DFT results

formula	symmetry	theory	result
MoCoSe4	No. 156	r2SCAN+rVV10	cell volume (Z = 1) 116.8 Å³
AuS2	No. 15	r2SCAN+rVV10	cell volume (Z = 8) 558.5 Å³
RhThGe	No. 62	DFT-PBEsol	cell volume (12 atoms) 236.3 Å³
SnWSe4	No. 8	r2SCAN+rVV10	cell volume (Z = 2) 286.6 Å³; volume per atom 23.88 Å³
CoAsO4	No. 109	DFT-PBEsol	cell volume (24 atoms) 214.8 Å³; volume per atom 8.950 Å³
Mn2CN	No. 187	DFT-r2SCAN	cell volume 34.16 Å³; number of formula units Z 1
SnTiSe4	No. 10	optB88-vdW	cell volume 152.0 Å³; number of atoms in the cell 6
yttrium mononitride (YN)	No. 194	DFT-r2SCAN	cell volume (4 atoms) 68.60 Å³
SnIn2ZnN4	No. 82	DFT-r2SCAN	cell volume 232.2 Å³; number of atoms in the cell 16
Nb4AsP3	No. 8	DFT-PBE	cell volume 262.2 Å³; number of formula units Z 2
sodium metasilicate (Na2SiO3)	No. 36	PBEsol+D3	cell volume (Z = 4) 305.7 Å³
tetragonal SrZrO3	I4/mcm	DFT-r2SCAN	cell volume 278.4 Å³; number of atoms in the cell 20
PtAg3	Pm-3m	PET-MAD-S 1.6 (machine-learned potential)	cell volume (Z = 1) 66.81 Å³; volume per atom 16.70 Å³
Al6V3Hf3C10	No. 164	MACE-MPA-0 (machine-learned potential)	cell volume (Z = 1) 244.4 Å³
Ga4N3P	No. 8	DFT (LDA)	cell volume 210.2 Å³; number of formula units Z 2
CsGaSnTe4	C2	r2SCAN+rVV10	cell volume 569.2 Å³; number of formula units Z 2
MnScCsBr6	No. 149	DFT-r2SCAN	cell volume 341.6 Å³; number of atoms in the cell 9
FeB-type hafnium monosilicide	-	DFT-r2SCAN	cell volume 135.1 Å³; number of formula units Z 4
Rh2SiSe5	No. 8	r2SCAN+rVV10	cell volume 329.1 Å³; number of formula units Z 2
Rh5NiTa6	No. 71	DFT-r2SCAN	cell volume 368.4 Å³; number of atoms in the cell 24; volume per atom 15.35 Å³
Cu5NiCo	No. 15	DFT-PBEsol	cell volume 309.0 Å³; number of formula units Z 4
Ga2InAs3	No. 44	DFT (LDA)	cell volume 285.2 Å³; number of atoms in the cell 12; volume per atom 23.76 Å³
Pd2Sr3As3	No. 63	DFT-r2SCAN	cell volume 789.1 Å³; number of formula units Z 4
Ga3Sb2As	No. 2	DFT-PBEsol	cell volume (12 atoms) 320.6 Å³; volume per atom 26.72 Å³